MgAl2Se2S2 (R-3m, rhombohedral) by HSE06+D3 => formation energy -1.17 eV/atom
BaAl2Ge2O8 (C2/c, monoclinic), Ga_Ge, frac. coords [0.14, 0.07, 0.89], Wyckoff symbol 8f by r2SCAN with HSE06 band edges => emission width at 300 K (electron capture at charge 0) 0.80 eV
MnIn2F6 (P-1, triclinic) by r2SCAN+U => elastic constant (C24) 1.0 GPa, elastic constant (C25) -7.8 GPa, elastic constant (C26) -4.8 GPa, elastic constant (C34) 3.0 GPa, elastic constant (C35) -6.4 GPa, elastic constant (C36) 5.7 GPa
MoMnIrGe (F-43m, cubic) by r2SCAN (remark: doubtful) => volume 14.0 Å³/atom
LiSrP (P4/nmm, tetragonal) by GAM (remark: without LO-TO splitting) => highest zone-center phonon frequency 379 cm-1
ZnMnS2 (P3m1), (11-20) surface, ending in ZnMnS2 over ZnMnS2 by r2SCAN => outer atoms move out from slab middle (Zn) -0.46 Å, outer atoms move out from slab middle (Mn) -0.36 Å
VCr3Rh12 (P4/mmm, tetragonal) by r2SCAN => largest spin moment within a sphere 2.88 μB
Ba3Y2Cu2PtO10 (C2/m, monoclinic) by r2SCAN => specific heat at 300 K 0.353 J/(g K)
TaV5Se4 (Cmmm) by vdW-DF-C09 (remark: doubtful: it includes the strain energy of another functional's geometry) => energy of mixing from Ta3Se2 and V3Se2 in the I4/mmm structure 14.12 meV/atom
Ti2ZnGa (Fm-3m, cubic) by r2SCAN => absorption of a small sphere in water (400 to 700 nm) 15 μm²/μm³, absorption of a small sphere in water (700 to 1350 nm) 3.9 μm²/μm³
ZrTiN2 (R-3m) by r2SCAN => rms displacement along one axis at 0 K (Zr) 0.032 Å, rms displacement along one axis at 0 K (Ti) 0.041 Å, rms displacement along one axis at 0 K (N) 0.051 Å
Mn5HgS4Se2 (P3m1, trigonal) by SevenNet-0 (machine-learned potential) => formation energy -0.41 eV/atom